DFT results

BiLuBa₂O₆ in I4/m / r²SCAN / volume of the conventional unit cell (20 atoms) 309.8 Å³
ordered Mg₀.₄Zn₀.₆O in I4̄m2 / GGA-PBEsol / unit-cell volume (20 atoms) 237.3 Å³
Au₂BaGe in P6₃/mmc / HISS / cell volume 208.3 Å³ / number of formula units Z 2
BaSc2ZrO6 in R32 / r²SCAN / unit cell volume (hexagonal axes, Z = 3) 396.3 Å³
Li₂MnSiO₄ (lithium manganese silicate) in Cm / r2SCAN+U / conventional cell volume (32 atoms) 339.5 Å³
InGa5B2Sb8 in R3m / PET-OMat-S (machine-learned potential) / volume of the unit cell (hexagonal axes) 1332 Å³ / number of formula units Z 3
GaCuSiSe₄ in I4̄ / r²SCAN / unit-cell volume 325.7 Å³ / number of formula units Z 2
Al₄GaSb₅ in Imm2 / HSE / conventional cell volume 586.0 Å³ / number of formula units Z 2
DyAsO₄ (dysprosium arsenate) in I4₁/amd / r2SCAN+rVV10 / volume of the conventional unit cell 310.1 Å³ / number of atoms in the cell 24 / volume per atom 12.92 Å³
K₂ZnP₂O₇ (potassium zinc pyrophosphate) in C2 / r²SCAN / unit-cell volume (Z = 2) 373.2 Å³
Be₂La₂GeSi in P6₃mc / r²SCAN / conventional cell volume 248.2 Å³ / number of atoms in the cell 12
Ge₃SSe₂ in I4/mmm / GGA-PBE / unit cell volume 264.3 Å³ / number of atoms in the cell 12
Sn₂Sb₂Te₅ in Cm / r2SCAN+SOC / conventional cell volume (Z = 2) 613.0 Å³
CdRbCs₂F₆ in C2/m / SevenNet-0 (machine-learned potential) / conventional cell volume (20 atoms) 455.2 Å³
ZrAu in Pmma / r²SCAN / conventional cell volume (4 atoms) 77.96 Å³ / volume per atom 19.49 Å³
AlBO₃ (aluminum orthoborate) in P2₁/c / r²SCAN / cell volume 308.8 Å³ / number of formula units Z 8
Ir₂Os₂Li in P6₃/mmc / r²SCAN / unit-cell volume 139.4 Å³ / number of formula units Z 2 / volume per atom 13.94 Å³
K2Sn(BO3)2 in R-3m / r2SCAN+rVV10 / volume of the conventional unit cell (hexagonal axes, 33 atoms) 404.9 Å³ / volume per atom 12.27 Å³
C6H2B2Cl2O4 in P-1 / r2SCAN+D3(BJ)-ATM / unit-cell volume (16 atoms) 207.0 Å³
Ge₂BiSb₃Te₈ in Cm / GGA-PBEsol / cell volume 893.2 Å³ / number of formula units Z 2 / volume per atom 31.90 Å³
Nb₃SiTe₆ in Pnma / r2SCAN+rVV10 / cell volume V 1046 Å³ / number of atoms in the cell 40 / volume per atom 26.15 Å³
InCdBr3 in Pnma / r²SCAN / volume of the conventional unit cell (20 atoms) 621.0 Å³
HfRh3Ge2 in P63/mmc / r²SCAN / unit cell volume 181.7 Å³ / number of atoms in the cell 12
MnNbBaAs₂ in I4̄m2 / GGA-PBEsol / conventional cell volume (10 atoms) 217.3 Å³
ordered Ta₀.₅Nb₀.₅ in Fd3̄m / MACE-MPA-0 (machine-learned potential) / volume of the conventional unit cell (16 atoms) 292.2 Å³
ZnCdS₂ in P3m1 / GGA-PBE / cell volume V 92.24 Å³ / number of formula units Z 1
LaAlO₃ (lanthanum aluminate) in P1̄ / r²SCAN / unit-cell volume (Z = 6) 456.6 Å³
GaV₁₁ in Immm / r²SCAN / volume of the conventional unit cell 325.9 Å³ / number of atoms in the cell 24
Cr2O3 in Immm / SOGGA (remark: not the ground state) / unit cell volume 101.3 Å³ / number of formula units Z 2
Zn₃CdO₄ in Cm / vdW-DF2 / unit cell volume 228.6 Å³ / number of formula units Z 2
Tl4PaNp3O12 in R-3 / r2SCAN+U / unit cell volume (hexagonal axes) 989.4 Å³ / number of atoms in the cell 60 / volume per atom 16.49 Å³
SnFeLiO₄ in I4̄m2 / SevenNet-0 (machine-learned potential) / unit-cell volume (14 atoms) 163.2 Å³